DFT results

Formula; Symmetry; Functional; Remark; Result
Y2NdO3Br3; No. 129; r²SCAN; 4f moments left out; total spin moment per formula unit 0.00 μB
PtNiCoFe; No. 47; vdW-DF-cx; -; total magnetic moment per formula unit 5.50 μ_B
TiMnO4; No. 88; r²SCAN; -; magnetic moment 0.00 μB/formula unit
Cu6LuO8Br; No. 225; r²SCAN; -; total magnetic moment per formula unit 2.00 μ_B
Cu4MoTi5; No. 123; vdW-DF-C09; another spin order may be lower; net magnetic moment 2.16 μB/formula unit
NiLi2O2; No. 164; r2SCAN+U; -; total spin moment 0.00 μB/formula unit
Ga2InRu; No. 102; r2SCAN+rVV10; -; total spin moment per formula unit 0.00 μB
In3Co4Au; No. 187; LDA; another spin order may be lower; total magnetic moment 6.61 μB/formula unit
RhCuF6; No. 148; HSE06; -; total magnetic moment per formula unit 2.0 μ_B
CeCo2GeSi; I4mm; PBE; -; net magnetic moment 0.33 μB per formula unit
IrOsThSi2; No. 129; r²SCAN; -; net magnetic moment 0.00 μB/formula unit
V24Sc6C25; No. 1; r²SCAN; -; net magnetic moment 0.00 μB/formula unit
GaCd5Mn2; No. 55; PBEsol; another spin order may be lower; total magnetic moment per formula unit 6.31 μB
Sr6FeC2N7; No. 18; r²SCAN; -; total spin moment per formula unit 0.00 μB
Lu3O4Cl; Cm; HSE06; -; total magnetic moment 0.00 μB per formula unit
Ni2ZnO4; No. 74; PBE; other calculations of this phase find no net moment; net magnetic moment 0.80 μB per formula unit
AlPN2; No. 2; r²SCAN; -; magnetic moment 0.00 μB per formula unit
MnCu5; Amm2; HSE06; not the ground state; magnetic moment 4.49 μB/formula unit
Sc3CdO; Pm-3m; r2SCAN+rVV10; -; magnetic moment 0.00 μB per formula unit
ZnFe2Se4; I-4; r²SCAN; -; total magnetic moment per formula unit 0.00 μ_B
LiCuO; I4/mmm; r2SCAN+U; -; magnetic moment 0.00 μB per formula unit
Fe4SbAs; No. 99; r2SCAN+rVV10; another spin order may be lower; total magnetic moment per formula unit 10.11 μ_B
Pt3Mg5Nd; No. 38; r²SCAN; 4f moments left out; total magnetic moment per formula unit 0.00 μ_B
PdTa2B; No. 63; PBEsol; -; magnetic moment 0.00 μB per formula unit
Al2Ag5; No. 15; r²SCAN; -; total spin moment per formula unit 0.00 μB
RuCoMgSb; No. 216; r²SCAN; -; magnetic moment 0.00 μB/formula unit
Mo2DyCsO8; No. 13; r²SCAN; 4f moments left out; net moment per formula unit 0.00 μB
NpCuNaTe3; No. 63; r2SCAN+rVV10; -; magnetic moment 0.00 μB/formula unit
Cs2Ba2Mg3C6O18; No. 148; r²SCAN; -; total magnetic moment 0.00 μB/formula unit
NiNbP8; No. 163; r²SCAN; -; total magnetic moment per formula unit 0.64 μ_B
Bi3LaO6; No. 139; r2SCAN+rVV10; -; total spin moment 0.00 μB per formula unit
stannite-type SnCoCu2S4; -; PBE+D3; "D3 may have made this false; in its own antiferromagnetic order"; total spin moment 0.00 μB/formula unit